First-principles data

PtC₂N₂ (space group Amm2) | r²SCAN | net moment per formula unit 0.00 μB
Sc₂O₂S (space group P6₃/mmc) | r²SCAN | net moment per formula unit 0.00 μB
InAs (space group Pa-3) | r2SCAN+rVV10 | net moment per formula unit 0.00 μB
cobalt aluminum tungsten oxide CoAlWO₆ (space group P312) | r²SCAN | net moment per formula unit 0.00 μB
FePd (space group Pm-3m) | r²SCAN (remark: not the ground state) | net moment per formula unit 3.63 μB
intermetallic Mg₈Cu₂AgIn₃ (space group P4/mmm) | r²SCAN | net moment per formula unit 0.00 μB
intermetallic FeAu₂In (space group Pmmm) | HSE | net moment per formula unit 0.00 μB
vanadium platinum sulfide VPtS₄ (space group C2/m) | r2SCAN+rVV10 (remark: another spin order may be lower) | net moment per formula unit 1.03 μB
Heusler InPd₂Er | GGA-PBE (remark: 4f moments left out) | net moment per formula unit 0.00 μB
intermetallic Ti₂CuIn (space group P4/mmm) | HSE (remark: other calculations of this phase find no net moment) | net moment per formula unit 2.08 μB
strontium lead telluride Sr₂PbTe₃ (space group Immm) | r2SCAN+rVV10 | net moment per formula unit 0.00 μB
FeCoB2 (space group Amm2) | r²SCAN (remark: other calculations of this phase find no net moment) | net moment per formula unit 1.11 μB